CuF2 [Cmce, orthorhombic] by r²SCAN+D3(BJ) (remark: not the ground state) => net magnetic moment 1.00 μB/formula unit
SrHgMo2O8 [I-4, tetragonal] by r²SCAN+rVV10 => net magnetic moment 0.00 μB/formula unit
Nb3Sb2Te5 [I-43m] by r²SCAN+rVV10 => net magnetic moment 0.00 μB/formula unit
Pt3RuNi4 [Pmm2, orthorhombic] by MGGAC (remark: another spin order may be lower) => net magnetic moment 3.61 μB/formula unit
Fe3As2O8 [P-1] by optB88-vdW+U (remark: another spin order may be lower) => net magnetic moment 12.00 μB/formula unit
InSiSb [P-3m1, trigonal] by r²SCAN+rVV10 => net magnetic moment 0.00 μB/formula unit
Bi3AuSe2 [P-3m1, trigonal] by r²SCAN+D4 => net magnetic moment 0.00 μB/formula unit
Cu4PdO5 [Cccm] by HSE06 hybrid DFT => net magnetic moment 0.00 μB/formula unit
KAgTe [P63/mmc, hexagonal] by r²SCAN+rVV10 => net magnetic moment 0.00 μB/formula unit
Li4AgI [R-3m, rhombohedral] by optB86b-vdW => net magnetic moment 0.00 μB/formula unit
Sc5Ge2 [C2/c, monoclinic] by r2SCAN meta-GGA => net magnetic moment 0.00 μB/formula unit
LaPtIn2 [Cmcm, orthorhombic] by r2SCAN meta-GGA => net magnetic moment 0.00 μB/formula unit
Rb3MnF7 [P4/mbm, tetragonal] by PBE+U => net magnetic moment 3.00 μB/formula unit
BiTaO3Te [P21/m, monoclinic] by r2SCAN meta-GGA => net magnetic moment 0.00 μB/formula unit
RbHSO3 [R3m, rhombohedral] by rev-vdW-DF2 => net magnetic moment 0.00 μB/formula unit
GdIr4B4 [P42/n, tetragonal] by DFT (PBE) => net magnetic moment 0.00 μB/formula unit
K2Sn2O3 [I213] by r²SCAN+rVV10 => net magnetic moment 0.00 μB/formula unit
FeRu3Ga2 [P4/mmm, tetragonal] by r2SCAN meta-GGA => net magnetic moment 0.00 μB/formula unit
Fe7O9F3 [R3, rhombohedral] by r²SCAN+U => net magnetic moment 5.00 μB/formula unit
Ti4Rh3 [R-3, rhombohedral] by r2SCAN meta-GGA => net magnetic moment 0.00 μB/formula unit
EuMg5 [P6/mmm, hexagonal] by DFT (PBEsol) (remark: another spin order may be lower) => net magnetic moment 7.2 μB/formula unit
Gd3CrO5Te [P4mm, tetragonal] by r²SCAN+U => net magnetic moment 0.00 μB/formula unit
ScTaBe7 [R-3m, rhombohedral] by r2SCAN meta-GGA => net magnetic moment 0.00 μB/formula unit
FeNi3Be4 [P4/mmm] by r2SCAN meta-GGA => net magnetic moment 0.00 μB/formula unit
Ca2ScAlO5 [Ima2, orthorhombic] by r2SCAN meta-GGA => net magnetic moment 0.00 μB/formula unit
Sn12Ge11OsO48 [Cmmm, orthorhombic] by B3LYP (remark: the magnetic order is undecided) => net magnetic moment 2.00 μB/formula unit
Li2Ba3Fe4As6 [Fmmm] by r2SCAN meta-GGA => net magnetic moment 0.00 μB/formula unit
SiSeS [I212121, orthorhombic] by r²SCAN+rVV10 => net magnetic moment 0.00 μB/formula unit
CrSe [Cmcm] by r2SCAN meta-GGA (remark: another spin order may be lower) => net magnetic moment 4.00 μB/formula unit
SrFe5Ni4Si4 [I4/mcm] by r2SCAN meta-GGA => net magnetic moment 0.00 μB/formula unit
Pd8NiPt [Cmmm, orthorhombic] by HSE06 hybrid DFT (remark: doubtful; another spin order may be lower) => net magnetic moment 4.93 μB/formula unit
Ca3Br2F4 [I4/mmm, tetragonal] by HSE06 hybrid DFT => net magnetic moment 0.00 μB/formula unit